Computed values

With MACE-MPA-0 (machine-learned potential), we obtain for GaO3Sb [Cm] a shear modulus (Hill average) of 30.31 GPa, a Young's modulus (Hill average) of 78.83 GPa, a Poisson's ratio (Hill average) of 0.300, a longitudinal speed of sound in a polycrystal of 4.319 km/s, a transverse speed of sound in a polycrystal of 2.307 km/s and an elastic Debye temperature of 318.6 K.

Calculations on CoPd8 [I4/mmm] with PET-OMat-S (machine-learned potential) yield a shear modulus (Hill average) of 51.04 GPa, a Young's modulus (Hill average) of 138.2 GPa, an elastic constant C11 of 246.9 GPa, an elastic constant C12 of 87.66 GPa, an elastic constant C13 of 139.3 GPa and an elastic constant C33 of 193.8 GPa.

With Stillinger-Weber (force field), we obtain for Cd3Hg2Se3TeS [Cm] a shear modulus (Hill average) of 24.40 GPa, a Young's modulus (Hill average) of 63.37 GPa, a Poisson's ratio (Hill average) of 0.299, a longitudinal speed of sound in a polycrystal of 3.577 km/s, a transverse speed of sound in a polycrystal of 1.916 km/s and an elastic Debye temperature of 208.9 K.

With PET-MAD-S 1.6 (machine-learned potential), we obtain for Hg4S3Se [I4/mmm] a shear modulus (Hill average) of 16.86 GPa, a Young's modulus (Hill average) of 46.72 GPa, an elastic constant C11 of 79.03 GPa, an elastic constant C12 of 60.16 GPa, an elastic constant C13 of 61.63 GPa and an elastic constant C33 of 88.39 GPa.

With PET-OMAD-S (machine-learned potential), we obtain for AsSeY2 [Pmmn] a shear modulus (Hill average) of 42.49 GPa, a Young's modulus (Hill average) of 108.4 GPa, a Poisson's ratio (Hill average) of 0.276, a longitudinal speed of sound in a polycrystal of 4.822 km/s, a transverse speed of sound in a polycrystal of 2.682 km/s and an elastic Debye temperature of 311.3 K.

With MACE-MPA-0 (machine-learned potential), we obtain for Sc2AlO [P63/mmc] a shear modulus (Hill average) of 68.43 GPa, a Young's modulus (Hill average) of 170.0 GPa, an elastic constant C11 of 192.6 GPa, an elastic constant C12 of 67.88 GPa, an elastic constant C13 of 71.13 GPa and an elastic constant C33 of 183.4 GPa.

Calculations on Mo2WMn6Pt3 [C2/m] with MACE-MPA-0 (machine-learned potential) yield a shear modulus (Hill average) of 83.04 GPa, a Young's modulus (Hill average) of 215.2 GPa, a highest zone-centre vibration of the computed cell of 244.8 cm⁻¹, an energy of mixing from MoMn2Pt and WMn2Pt in the P4/mmm structure of 3.891 meV/atom, a Poisson's ratio (Hill average) of 0.296 and a longitudinal speed of sound in a polycrystal of 4.742 km/s.

Calculations on CdMgO7V2 [C2] with DFT-r2SCAN yield a shear modulus (Hill average) of 30.92 GPa, a Young's modulus (Hill average) of 84.02 GPa, a highest zone-centre vibration of the computed cell of 934.7 cm⁻¹, an energy of mixing from Cd2V2O7 and Mg2V2O7 in the C2/m structure of 0.932 meV/atom, a Poisson's ratio (Hill average) of 0.359 and a longitudinal speed of sound in a polycrystal of 5.884 km/s.

With PET-OMat-S (machine-learned potential), we obtain for Mo3N5Nb2 [P-6m2] a shear modulus (Hill average) of 165.4 GPa, a Young's modulus (Hill average) of 425.3 GPa, an elastic constant C11 of 542.0 GPa, an elastic constant C12 of 189.6 GPa, an elastic constant C13 of 221.0 GPa and an elastic constant C33 of 642.9 GPa.

Calculations on BiCa2MgSb [Cmc21] with DFT-PBEsol yield a shear modulus (Hill average) of 23.23 GPa, a Young's modulus (Hill average) of 57.24 GPa, a Poisson's ratio (Hill average) of 0.232, a longitudinal speed of sound in a polycrystal of 3.680 km/s, a transverse speed of sound in a polycrystal of 2.174 km/s and an elastic Debye temperature of 232.3 K.

With PET-OMat-S (machine-learned potential), we obtain for TiCoAl2 [P4/mmm] a shear modulus (Hill average) of 82.56 GPa, a Young's modulus (Hill average) of 204.7 GPa, an elastic constant C11 of 212.8 GPa, an elastic constant C12 of 69.58 GPa, an elastic constant C13 of 104.5 GPa and an elastic constant C33 of 196.3 GPa.

With Stillinger-Weber (force field), we obtain for Cd3SSeTe2Zn [Cm] a shear modulus (Hill average) of 26.42 GPa, a Young's modulus (Hill average) of 68.13 GPa, a highest zone-centre vibration of the computed cell of 392.5 cm⁻¹, an energy of mixing from Cd4SSeTe2 and Zn4SSeTe2 in the I-42m structure of 6.529 meV/atom, a Poisson's ratio (Hill average) of 0.289 and a longitudinal speed of sound in a polycrystal of 3.993 km/s.